Computed values

With r²SCAN with HSE06 band edges, we obtain for S on O's site in Sb2O3 (Pccn) (site 8e at 0.15 0.06 0.86, in the growth that favours it most) (remark: further charges may be stable) a formation energy with Fermi level in mid gap of 0.66 eV.